DFT results

Pb4Sb2S [I4/mmm]; DFT-HSE06 (remark: doubtful: it includes the strain energy of another functional's geometry); formation energy 0.11 eV/atom
LaSbTe3 [P2_1/m]; r2SCAN+rVV10; formation energy -1.00 eV/atom
ScTi2SnC [P4/mmm]; DFT-r2SCAN; formation energy -0.70 eV/atom
CaLa4Al2 [R-3m]; DFT-r2SCAN; formation energy -0.22 eV/atom
Ti2Co3In [P4/mmm]; DFT-r2SCAN; formation energy -0.29 eV/atom
CsTlPdBr4 [Pmmm]; r2SCAN+rVV10; formation energy -1.03 eV/atom
Ba2Ca2Sb2S [I4/mmm]; r2SCAN+rVV10; formation energy -1.64 eV/atom
SrCd2O3 [Cmcm]; DFT-r2SCAN; formation energy -1.77 eV/atom